According to PBEsol+SOC, hexagonal NiGeN2 (P63/mmc) has a density of states within about 0.2 eV of the Fermi level of 0.314 states/eV per atom. At the r2SCAN+rVV10 level, the (110) surface of Sc5Pt4Zn (P4/mmm) (9.4 Å film) shows a density of states within about 0.2 eV of the Fermi level of 0.602 states/eV per atom. At the HISS+SOC level, Ta (Im-3m) (+2% uniaxial strain along [001]) shows a density of states within about 0.2 eV of the Fermi level of 1.020 states/eV per atom and a mean Fermi velocity of 6.927 10⁵ m/s. At the HSE06 level, a (110)-oriented surface of orthorhombic CuZn3Ga (Cmcm) (d_slab = 8.1 Å) shows a density of states within about 0.2 eV of the Fermi level of 0.259 states/eV per atom. At the SCAN+rVV10 level, cubic CsRbLaRuO6 (F-43m) shows a density of states within about 0.2 eV of the Fermi level of 0.566 states/eV per atom. At the vdW-DF-cx level, a (100)-oriented surface of tetragonal ZrTaC2 (P4/nmm) (d_slab = 9.6 Å) (remark: doubtful) shows a density of states within about 0.2 eV of the Fermi level of 0.401 states/eV per atom. At the PBEsol level, CoNi3GeSi3 (R3) (+3% biaxial strain in the (0001) plane, other dimensions held) shows a density of states within about 0.2 eV of the Fermi level of 0.425 states/eV per atom, an energy relative to the unstrained cell of 26.08 meV/atom and a mean in-plane stress, positive in tension of 11.35 GPa. According to AM05, cubic ScNi2 (Fd-3m) has a density of states within about 0.2 eV of the Fermi level of 0.720 states/eV per atom. According to r2SCAN, LaNiCuZn (R3m) has a density of states within about 0.2 eV of the Fermi level of 0.700 states/eV per atom, a mean Fermi velocity of 4.187 10⁵ m/s, a Drude plasma energy (mean over directions) of 4.609 eV, a Drude plasma energy (in the basal plane) of 5.123 eV, a Drude plasma energy (along c) of 3.351 eV and a resistivity times mean free path, ρλ (mean over directions) of 11.46 10⁻¹⁶ Ω m². At the MS0 level, tetragonal Hf4CrCN4 (I4mm) shows a density of states within about 0.2 eV of the Fermi level of 0.273 states/eV per atom, a spin polarisation near the Fermi level of 3.61 % and a largest spin moment on one atom of 2.702 μB. According to r2SCAN+SOC, the (010) surface of IrPdSi2 (Pmc21) (18.2 Å film) has a density of states within about 0.2 eV of the Fermi level of 0.201 states/eV per atom. According to OFR2, Sc2Y (P6/mmm) has a density of states within about 0.2 eV of the Fermi level of 2.118 states/eV per atom and a mean Fermi velocity of 1.983 10⁵ m/s. According to WC, Ge2SeTe (I-42d) has a density of states within about 0.2 eV of the Fermi level of 0.436 states/eV per atom. According to r2SCAN, trigonal ordered Si0.5Ge0.25Sn0.25 (P3m1) ((10-10) plane strained biaxially by -2%) has a density of states within about 0.2 eV of the Fermi level of 0.091 states/eV per atom, an energy relative to the unstrained cell of 10.24 meV/atom and a mean in-plane stress, positive in tension of -3.448 GPa. According to r2SCAN+rVV10, tetragonal CoNi2Al (P4/mmm) (in the CoNi2Ga lattice) has a density of states within about 0.2 eV of the Fermi level of 0.556 states/eV per atom, a mean Fermi velocity of 3.056 10⁵ m/s, a spin polarisation near the Fermi level of -62.37 %, a largest spin moment on one atom of 1.759 μB and an orbital moment of the most magnetic element of 0.067 μB. At the r2SCAN level, monoclinic ordered PtCoGe0.5Si1.5 (Pm) shows a density of states within about 0.2 eV of the Fermi level of 0.204 states/eV per atom. At the mBEEF level, trigonal ordered Hf0.5Zr1.5SnN (P3m1) shows a density of states within about 0.2 eV of the Fermi level of 0.398 states/eV per atom. According to HISS, trigonal Ti2TaV3C4 (P-3m1) (at 4 GPa) (remark: doubtful: the cell isn't fully relaxed) has a density of states within about 0.2 eV of the Fermi level of 0.282 states/eV per atom, a spin polarisation near the Fermi level of 16.21 % and a largest spin moment on one atom of 1.282 μB. At the PBEsol level, tetragonal Ag4Cu3 (I4/mmm) shows a density of states within about 0.2 eV of the Fermi level of 0.281 states/eV per atom. At the PBEsol level, hexagonal close-packed Ti ((10-10) plane strained biaxially by -2.4%) shows a density of states within about 0.2 eV of the Fermi level of 1.204 states/eV per atom, a mean Fermi velocity of 2.623 10⁵ m/s, an energy relative to the unstrained cell of 12.20 meV/atom and a mean in-plane stress, positive in tension of -4.341 GPa. At the r2SCAN level, trigonal ordered Hf0.5Zr0.5S1.5Te0.5 (P3m1) shows a density of states within about 0.2 eV of the Fermi level of 0.236 states/eV per atom. At the r2SCAN+D3(BJ) level, trigonal TaReS2Se2 (P3m1) shows a density of states within about 0.2 eV of the Fermi level of 0.671 states/eV per atom. According to HSE06, tetragonal Mn4Co5 (I4/mmm) has a density of states within about 0.2 eV of the Fermi level of 0.211 states/eV per atom, a spin polarisation near the Fermi level of -9.18 % and a largest spin moment on one atom of 3.565 μB. At the PBEsol level, monoclinic VW2CN2 (C2) shows a density of states within about 0.2 eV of the Fermi level of 0.345 states/eV per atom, a shear modulus (Hill average) of 270.7 GPa, a Young's modulus (Hill average) of 660.9 GPa, a Poisson's ratio (Hill average) of 0.221, a longitudinal speed of sound in a polycrystal of 7.554 km/s and a transverse speed of sound in a polycrystal of 4.523 km/s. According to HSE06, tetragonal Y3Ag2In (P4/mmm) has a density of states within about 0.2 eV of the Fermi level of 0.542 states/eV per atom. According to PBEsol, RuZn7 (Fm-3m) has a density of states within about 0.2 eV of the Fermi level of 0.478 states/eV per atom. At the MS-PBEl level, orthorhombic Ni3B2 (Immm) (+1% strain applied along the [001] axis) shows a density of states within about 0.2 eV of the Fermi level of 0.345 states/eV per atom. According to WC, tetragonal NbRu2Pt (P4/mmm) ([100]–[001] shear strain: +3.38%) has a density of states within about 0.2 eV of the Fermi level of 0.776 states/eV per atom, a mean Fermi velocity of 4.584 10⁵ m/s, an energy relative to the unstrained cell of 11.55 meV/atom and a shear stress of 7.481 GPa. At the HSE06 level, a (010)-oriented surface of monoclinic Pd2Au3Sn2 (C2/m) (d_slab = 5.2 Å) shows a density of states within about 0.2 eV of the Fermi level of 0.377 states/eV per atom. According to r2SCAN, a (110)-oriented surface of tetragonal RuNi4Ga5 (P4/mmm) (d_slab = 6.2 Å) has a density of states within about 0.2 eV of the Fermi level of 0.547 states/eV per atom. At the MVS level, CaBi2NbO6 (R3) shows a density of states within about 0.2 eV of the Fermi level of 0.207 states/eV per atom. According to r2SCAN+SOC, tetragonal Nb5VIn2 (I4/mmm) has a density of states within about 0.2 eV of the Fermi level of 0.556 states/eV per atom.